DFT results

Compound, Space group, Method, Result
RhAgK₂Cl₆, P3̄m1, r2SCAN+rVV10, cell volume V (10 atoms) 262.4 Å³
U3Ir, C2, r²SCAN, unit cell volume (32 atoms) 673.0 Å³; volume per atom 21.03 Å³